DFT (PBE) run on CeTi2Si2 [No. 139] finished: unit cell volume (10 atoms) = 188.4 Å³
DFT (r2SCAN) run on Ti2MnFeIr2Al2 [P-4m2] finished: unit cell volume = 106.5 Å³, number of formula units Z = 1, volume per atom = 13.32 Å³
optB86b-vdW run on bismuthinite (Bi2S3) finished: unit cell volume (Z = 4) = 498.2 Å³
AM05 run on LiCoO2 [No. 194] finished: unit cell volume (Z = 2) = 65.12 Å³
hybrid DFT (HSE06) run on KAg2SbSe4 [No. 121] finished: unit cell volume = 476.1 Å³, number of atoms in the cell = 16
DFT (r2SCAN) run on LiTcF5 [No. 15] finished: unit cell volume = 381.9 Å³, number of formula units Z = 4, volume per atom = 13.64 Å³
DFT (r2SCAN) run on KIn2Cl3 [Immm] finished: unit cell volume (Z = 2) = 385.4 Å³
PET-MAD-S 1.6 (machine-learned potential) run on Ga4Sb2AsP [No. 111] finished: unit cell volume = 200.4 Å³, number of formula units Z = 1
DFT (r2SCAN) run on Au3Al [No. 69] finished: unit cell volume (Z = 4) = 267.6 Å³
DFT (r2SCAN) run on TbB2C2 [No. 127] finished: unit cell volume = 102.6 Å³, number of formula units Z = 2
r2SCAN+rVV10 run on Ca3LaTe4 [No. 65] finished: unit cell volume (Z = 2) = 516.6 Å³
DFT (r2SCAN) run on ThB2C [No. 166] finished: unit cell volume (hexagonal axes, Z = 9) = 446.6 Å³, volume per atom = 12.41 Å³